DFT results

- URb2Po3 (space group C2/m): r2SCAN+rVV10 net magnetic moment μ 0.00 μ_B/atom
- Al4HfC4 (space group P-3m1): DFT-r2SCAN net magnetic moment μ 0.00 μ_B/atom
- Y2CClF (space group P321): r2SCAN+rVV10 net magnetic moment μ 0.00 μ_B/atom
- InHfB (space group P-3m1): r2SCAN+rVV10 net magnetic moment μ 0.00 μ_B/atom
- Rb2VCl3F (space group Immm), +1.6% uniaxial strain along [001]: PBEsol+U (remark: not the ground state) net magnetic moment μ 0.43 μ_B/atom
- VB2F8 (space group C2/m): r2SCAN+D3(BJ) net magnetic moment μ 0.27 μ_B/atom
- In2Be15Mg7Te24 (space group P1): HSEsol net magnetic moment μ 0.00 μ_B/atom
- Pb4Rh3Co3Ba2 (space group P6/mmm), 2:2 superlattice: DFT-r2SCAN net magnetic moment μ 0.29 μ_B/atom
- brezinaite (Cr3S4) (space group C2/m): DFT-r2SCAN net magnetic moment μ 0.00 μ_B/atom
- RuYLiH6 (space group F-43m): DFT-r2SCAN net magnetic moment μ 0.00 μ_B/atom
- Ta3V3Pt2 (space group Pmm2): DFT-r2SCAN net magnetic moment μ 0.07 μ_B/atom
- Ni4Pd5 (space group Immm), under uniaxial strain of +2% in the [100] direction, other dimensions fixed: DFT-r2SCAN net magnetic moment μ 0.59 μ_B/atom
- MgNi(OH)2Cl2 (space group P3m1): r2SCAN+U+rVV10 net magnetic moment μ 0.25 μ_B/atom
- CuAu-ordered Ga2SbAs (space group P-4m2): HSEsol net magnetic moment μ 0.00 μ_B/atom
- manganese diphosphide (MnP2) (space group Pnnm): DFT-r2SCAN net magnetic moment μ 0.00 μ_B/atom
- SnNi6Fe (space group P-6m2): DFT-r2SCAN net magnetic moment μ 0.76 μ_B/atom
- distrontium iridium tetroxide (Sr2IrO4) (space group P4/mmm), (100) plane strained biaxially by -1%: DFT-PBEsol net magnetic moment μ 0.00 μ_B/atom [measured: unstrained Sr2IrO4 (I41/acd): saturation moment per atom = 0.02 μB (weak ferromagnetic net moment from canted spins)]
- NiTeO4 (space group Imma): r2SCAN+U+rVV10 net magnetic moment μ 0.00 μ_B/atom
- Al10Fe2Sr (space group Cmcm): DFT-r2SCAN net magnetic moment μ 0.00 μ_B/atom
- AgAsO3 (space group P-1): r2SCAN+rVV10 net magnetic moment μ 0.00 μ_B/atom
- NiFe3Sn2P6O24 (space group R3): r2SCAN+U net magnetic moment μ 0.06 μ_B/atom
- WIrSe5 (space group P21/m): r2SCAN+rVV10 net magnetic moment μ 0.00 μ_B/atom
- Fe2Cu4K2S5 (space group Cmmm): DFT-r2SCAN net magnetic moment μ 0.00 μ_B/atom
- Pd20Ce3Ge6 (space group Fm-3m): DFT-r2SCAN net magnetic moment μ 0.00 μ_B/atom